{"formula": "Ir2Rh", "sg": "I4/mmm", "xc": "time-dependent LDA", "main EELS peak energy (TDDFT) [eV]": 32.8}
{"formula": "MgLi2SiS4", "sg": "I-4", "xc": "time-dependent r2SCAN", "main EELS peak energy (TDDFT) [eV]": 18.0}
{"formula": "AgEuCl4", "sg": "I4_1/a", "xc": "time-dependent LDA", "main EELS peak energy (TDDFT) [eV]": 20.2}
{"formula": "K4P2S6", "sg": "C2/m", "xc": "time-dependent LDA", "main EELS peak energy (TDDFT) [eV]": 17.4}
{"formula": "BeOs5W2B2", "sg": "P4/mbm", "xc": "time-dependent r2SCAN", "main EELS peak energy (TDDFT) [eV]": 28.7}
{"formula": "vacancy-ordered double perovskite cesium tellurium chloride", "xc": "time-dependent LDA", "main EELS peak energy (TDDFT) [eV]": 21.2}
{"formula": "LiAlO2 (lithium aluminum oxide)", "sg": "I4_1/amd", "xc": "time-dependent LDA", "main EELS peak energy (TDDFT) [eV]": 24.5}
{"formula": "Li4PCl", "sg": "I41/a", "xc": "time-dependent LDA", "main EELS peak energy (TDDFT) [eV]": 15.5}
{"formula": "Nb2CP MAX phase", "xc": "time-dependent LDA", "main EELS peak energy (TDDFT) [eV]": 22.4}
{"formula": "AcH3 (actinium trihydride)", "sg": "P6_3/m", "xc": "time-dependent LDA", "main EELS peak energy (TDDFT) [eV]": 13.0}
{"formula": "CeAgCs2Cl6", "sg": "Fm-3m", "xc": "time-dependent LDA", "main EELS peak energy (TDDFT) [eV]": 22.6}
{"formula": "BaHI", "sg": "P4/nmm", "xc": "time-dependent LDA", "main EELS peak energy (TDDFT) [eV]": 22.4}
{"formula": "Ba4TlS5", "sg": "I4/m", "xc": "time-dependent LDA", "main EELS peak energy (TDDFT) [eV]": 23.9}
{"formula": "Tc3B4C", "sg": "P-6m2", "xc": "time-dependent LDA", "main EELS peak energy (TDDFT) [eV]": 27.9}
{"formula": "Li2S (lithium sulfide)", "sg": "P4/nmm", "xc": "time-dependent LDA", "main EELS peak energy (TDDFT) [eV]": 16.9}